Calculated properties

According to HSE06+D3(BJ), Nb2 S10 Sn3 (space group No. 12) (shear strain of +1.5% between the [010] and [100] directions) has an electron band mass of 1.06 mₑ.
At the r2SCAN+rVV10 level, Cl6 Hg1 Pb1 Rb2 (space group No. 148) shows an electron band mass of 0.41 mₑ.
At the DFT (r2SCAN) level, platinum pyrophosphate (space group No. 14) shows an electron band mass of 0.92 mₑ.
According to DFT (r2SCAN), Ag1 As1 K2 O4 (space group No. 82) has an electron band mass of 0.46 mₑ.
According to DFT (r2SCAN), Cd1 F8 Ge1 Na2 (space group No. 65) has an electron band mass of 0.62 mₑ.
At the r2SCAN+rVV10 level, Cs5TlBr6 (space group C2/m) shows an electron band mass of 2.00 mₑ.
According to DFT (r2SCAN), CaPbHf2O6 (space group Imm2) (remark: doubtful) has an electron band mass of 0.51 mₑ.
At the r2SCAN+rVV10 level, Ce2 Cs2 Se6 Zr1 (space group No. 12) shows an electron band mass of 1.10 mₑ.